Simulation summary

crystal  symmetry  functional  result
NiWSi2  No. 123  PBEsol  unit cell volume 50.33 Å³; number of atoms in the cell 4
WCdS4  No. 88  HSE06  cell volume 705.6 Å³; number of atoms in the cell 24; volume per atom 29.40 Å³
Al3CuNiAuY3  No. 174  PBEsol  volume of the conventional unit cell (9 atoms) 170.1 Å³
Pt3Co2Fe  No. 65  r²SCAN  conventional cell volume 326.6 Å³; number of atoms in the cell 24
Ti4Se5  No. 87  HISS  cell volume (Z = 2) 339.4 Å³; volume per atom 18.86 Å³
WNbZr  No. 74  r²SCAN  unit-cell volume 231.6 Å³; number of formula units Z 4
Cm6HfO12  No. 148  r²SCAN  unit cell volume (hexagonal axes) 835.1 Å³; number of atoms in the cell 57; volume per atom 14.65 Å³
magnesium silicon nitride  No. 166  r²SCAN  conventional cell volume (hexagonal axes) 157.9 Å³; number of atoms in the cell 12
RuNdSr2O6  No. 7  r²SCAN  unit-cell volume 286.4 Å³; number of atoms in the cell 20
Ga2AgLiS4  No. 82  HSEsol  unit cell volume 323.8 Å³; number of atoms in the cell 16
AgS  No. 15  PW91  unit cell volume (8 atoms) 164.6 Å³; volume per atom 20.58 Å³
Sc15La17O48  No. 2  r²SCAN  conventional cell volume 1086 Å³; number of atoms in the cell 80
Ti6CoCu  I4/mmm  HSE06  unit-cell volume 243.8 Å³; number of formula units Z 2
arsenious oxide  No. 43  PBEsol  unit cell volume 709.9 Å³; number of formula units Z 8
TiGaI4  No. 12  r2SCAN+U+rVV10  unit-cell volume (Z = 2) 430.0 Å³; volume per atom 35.83 Å³
Ge3AsP  No. 12  HSE06  cell volume (20 atoms) 489.6 Å³; volume per atom 24.48 Å³
Ti9La4Si4O30  No. 12  r2SCAN+U  cell volume V 1110 Å³; number of formula units Z 2
W2MoNbS4Se4  No. 187  r2SCAN+rVV10  volume of the unit cell 236.1 Å³; number of formula units Z 1
VNaO2  No. 12  MACE-MPA-0 (machine-learned potential)  unit cell volume (8 atoms) 89.76 Å³; volume per atom 11.22 Å³
Y4SbAs2P  P2/m  r2SCAN+rVV10  conventional cell volume (8 atoms) 202.0 Å³
MnLi2NaH6  No. 146  r²SCAN  unit cell volume (hexagonal axes, Z = 3) 270.3 Å³; volume per atom 9.010 Å³
Pt2Ho  No. 227  revTPSS  volume of the unit cell (24 atoms) 435.1 Å³
IrN2  P21/c  r²SCAN  conventional cell volume 109.9 Å³; number of atoms in the cell 12
Ir3WTi4  No. 229  PBEsol  unit cell volume 235.4 Å³; number of atoms in the cell 16; volume per atom 14.71 Å³